Calculated properties

Task: estimate the r²SCAN result for hexagonal ZrNbCAs in P-6m2, #187.
Answer: unit cell volume (Z = 2) 122.3 Å³ and volume per atom 15.29 Å³

Task: estimate the LAK result for CaNiAlSi2 in I-4m2.
Answer: unit cell volume (10 atoms) 166.0 Å³ and volume per atom 16.60 Å³

Q: What does r²SCAN give for orthorhombic Sc2SeS2 in Immm, #71?
A: The unit cell volume is 228.3 Å³ and the number of formula units Z is 2.

Task: estimate the GGA-PBE result for tetragonal Ti4ReGa3 intermetallic in I4/mcm, #140.
Answer: unit cell volume (32 atoms) 509.4 Å³ and volume per atom 15.92 Å³

Q: What does r²SCAN give for orthorhombic Y3Ag intermetallic in Pnma, #62?
A: The unit cell volume is 465.6 Å³ and the number of formula units Z is 4.

Task: estimate the r²SCAN result for CuAlSnS4 in Imma.
Answer: unit cell volume 531.2 Å³, number of formula units Z 4 and volume per atom 18.97 Å³

Task: estimate the optB88-vdW result for 2H-WSe2 in P63/mmc.
Answer: unit cell volume 129.1 Å³, number of atoms in the cell 6 and volume per atom 21.52 Å³

Task: estimate the GAM result for PdIn in Pm-3m.
Answer: unit cell volume 36.93 Å³, number of atoms in the cell 2 and volume per atom 18.46 Å³

Q: What does GGA-PBEsol give for monoclinic MgZnHfTiN4 in P2/m, #10?
A: The unit cell volume is 82.92 Å³ and the number of formula units Z is 1.

Q: What does LDA give for Cs2SeF2Br2Cl2 in Fmmm?
A: The unit cell volume (Z = 4) is 958.9 Å³.

Q: What does PET-OMat-S (machine-learned potential) give for hexagonal MnCu4In intermetallic in P6_3mc, #186?
A: The unit cell volume (Z = 2) is 168.9 Å³.

Task: estimate the MACE-MPA-0 (machine-learned potential) result for orthorhombic SrCaCu4O6 (strontium calcium copper oxide) in Pmm2, #25.
Answer: unit cell volume 158.7 Å³ and number of formula units Z 1

Task: estimate the rev-vdW-DF2 result for tetragonal CsNa2BAs2 in I4/mmm, #139.
Answer: unit cell volume (Z = 2) 352.6 Å³

Q: What does r²SCAN give for TiNb3C4 in Pmm2?
A: The unit cell volume is 96.90 Å³ and the number of formula units Z is 1.

Task: estimate the r²SCAN result for antiperovskite Ca3SnO.
Answer: unit cell volume (5 atoms) 111.8 Å³

Q: What does r²SCAN give for monoclinic PbBi4Ta2O11Te in P2_1, #4?
A: The unit cell volume (38 atoms) is 609.5 Å³.

Task: estimate the r²SCAN+D3(BJ)-ATM result for monoclinic Zr2N2O in C2/m, #12.
Answer: unit cell volume 278.0 Å³ and number of atoms in the cell 20

Task: estimate the r²SCAN result for Y3Mg3Rh2Au in P-62m.
Answer: unit cell volume 191.0 Å³ and number of atoms in the cell 9

Q: What does PET-OMat-S (machine-learned potential) give for rhombohedral BaSrPdMg intermetallic in R3m, #160?
A: The unit cell volume (hexagonal axes, Z = 3) is 465.8 Å³.

Task: estimate the PBE+D4 result for monoclinic Bi3SbTe6 in Cm, #8.
Answer: unit cell volume (Z = 2) 669.9 Å³

Task: estimate the GGA-PBEsol result for Sc4S2SeTe3 in Imm2.
Answer: unit cell volume 460.2 Å³ and number of formula units Z 2

Task: estimate the r²SCAN result for cubic LiCaAu intermetallic in F-43m, #216.
Answer: unit cell volume 309.8 Å³, number of formula units Z 4 and volume per atom 25.82 Å³

Task: estimate the revPBE result for CsCl-type LaHg.
Answer: unit cell volume (Z = 1) 59.62 Å³

Task: estimate the PET-OMat-S (machine-learned potential) result for monoclinic GaIn2BP4 in Pm, #6.
Answer: unit cell volume (Z = 1) 164.8 Å³ and volume per atom 20.60 Å³

Task: estimate the r²SCAN result for orthorhombic WPt intermetallic in Pmma, #51.
Answer: unit cell volume 61.23 Å³ and number of formula units Z 2

Q: What does GGA-PBEsol give for tetragonal HfTiO4 (hafnium titanate) in P4/nbm, #125?
A: The unit cell volume (12 atoms) is 122.7 Å³.

Q: What does GGA-PBEsol give for tetragonal NaCd2InS4 (sodium cadmium indium sulfide) in I-42m, #121?
A: The unit cell volume (16 atoms) is 408.9 Å³.

Q: What does PET-MAD-S 1.6 (machine-learned potential) give for Cd2MgSeTe2 in Cm?
A: The unit cell volume (12 atoms) is 388.2 Å³.

Task: estimate the r²SCAN result for LuSbO4 in P-1.
Answer: unit cell volume 291.1 Å³ and number of atoms in the cell 24

Q: What does r²SCAN+D3(BJ) give for triclinic C10H6I2N2O4 in P-1, #2?
A: The unit cell volume (24 atoms) is 315.1 Å³.

Q: What does r²SCAN+rVV10 give for monoclinic Hg5GaP2O in P2_1/c, #14?
A: The unit cell volume is 1538 Å³ and the number of atoms in the cell is 72.

Q: What does rev-vdW-DF2 give for Th2SbP2 in P4/nmm?
A: The unit cell volume (Z = 2) is 252.0 Å³.